Simulation summary

r²SCAN+rVV10 run on triclinic GaSe2 (#2) finished: hole mass 31° off the bc-plane normal = 1.2 m_e, effective mass of holes at an angle of 18° to [1−10] = 2.8 m_e, effective mass of holes at 5° to the c-axis = 8.8 m_e
r²SCAN+rVV10 run on tetragonal Cs3Sn2I2Br5 (#139) finished: ab-plane hole mass = 0.11 m_e
r²SCAN+rVV10 run on C2H3InO5 (I-42d) finished: ab-plane hole mass = 5.4 m_e, mh* (∥ c) = 2.2 m_e
r²SCAN+rVV10 run on monoclinic K3NdBi2Se6 (#12) finished: hole effective mass along [100] = 0.67 m_e, hole effective mass along the b axis = 0.68 m_e